Simulation summary

[rSCAN] C3Nb2TaW3 in P3m1: cell volume V = 118.6 Å³, number of formula units Z = 1
[PBEsol] Sc3InGa2N6 in P3m1: cell volume V (12 atoms) = 129.7 Å³, volume per atom = 10.81 Å³
[PBEsol] Au4Pt5 in I4/mmm: cell volume V (Z = 2) = 285.4 Å³
[r2SCAN] PtSnY in Pnma: cell volume V = 262.1 Å³, number of formula units Z = 4, volume per atom = 21.84 Å³
[r2SCAN] GaGeNSr2 in P21/m: cell volume V = 233.7 Å³, number of atoms in the cell = 10
[PET-OMAD-S (machine-learned potential)] S2Sn3Te in Immm: cell volume V (12 atoms) = 313.4 Å³
[r2SCAN+rVV10] Nb3Te6V in P6322: cell volume V = 493.8 Å³, number of formula units Z = 2, volume per atom = 24.69 Å³
[BEEF-vdW] Mg2PdPt3Zr2 in Imm2: cell volume V (Z = 4) = 589.5 Å³
[r2SCAN] GdO8P2Tm in I-4m2: cell volume V (24 atoms) = 286.6 Å³, volume per atom = 11.94 Å³
[r2SCAN] O16P3VZn6 in P1: cell volume V (26 atoms) = 336.4 Å³
[PBE] Mg4Ge2SnSiN8 in P1: cell volume V = 196.2 Å³, number of formula units Z = 1
[PET-OMat-S (machine-learned potential)] Y2InCu3 in P4mm: cell volume V = 117.9 Å³, number of formula units Z = 1
[HSE06] Ni5V in P-1: cell volume V = 63.94 Å³, number of formula units Z = 1
[r2SCAN] Ti2Pt2GaAl in P-6m2: cell volume V = 91.80 Å³, number of formula units Z = 1
[r2SCAN] AsBeNaO4 in Pc: cell volume V = 169.3 Å³, number of formula units Z = 2
[HISS] NbV3Mo2Si4 in Amm2: cell volume V (Z = 2) = 271.3 Å³
[optB88-vdW] Hf3S5Se in R3: cell volume V (hexagonal axes, Z = 3) = 607.5 Å³
[optB88-vdW+U] HfNbO8TaTi in Cmm2: cell volume V (24 atoms) = 292.3 Å³
[PBE] Sc6RuPd2 in P-62m: cell volume V = 184.7 Å³, number of formula units Z = 1
[LDA] Pb2S2SeSn in I4/mmm: cell volume V (12 atoms) = 297.6 Å³, volume per atom = 24.80 Å³
[rVV10] Li3Tl in Fm-3m: cell volume V (Z = 4) = 297.9 Å³
[r2SCAN+rVV10] HgS3Zn2 in Cc: cell volume V = 508.3 Å³, number of formula units Z = 4, volume per atom = 21.18 Å³
[HSE06] AgCuSi in P-6m2: cell volume V (3 atoms) = 44.66 Å³
[PBE] EuNi2Ru2B4 in P42mc: cell volume V (Z = 2) = 200.7 Å³
[r2SCAN+rVV10] Al2MgSe4 in I-4: cell volume V (14 atoms) = 351.7 Å³
[r2SCAN] MoPt3 in P63/mmc: cell volume V (Z = 2) = 122.0 Å³
[PBEsol] CdPPt2Y in P4/nmm: cell volume V (10 atoms) = 189.6 Å³, volume per atom = 18.96 Å³
[PBEsol] ordered In0.5Al0.5N in P3m1: cell volume V (16 atoms) = 206.5 Å³, volume per atom = 12.91 Å³
[rev-vdW-DF2] SrBiBS4 in C2/m: cell volume V = 650.5 Å³, number of formula units Z = 4
[HSE12s] Cu2In in C2/c: cell volume V (12 atoms) = 185.2 Å³, volume per atom = 15.43 Å³
[PBEsol] Hf2O6SrZn in P4/mmm: cell volume V (Z = 1) = 134.3 Å³, volume per atom = 13.43 Å³
[PET-OMat-S (machine-learned potential)] Hg2SeTe in P3m1: cell volume V = 135.6 Å³, number of formula units Z = 1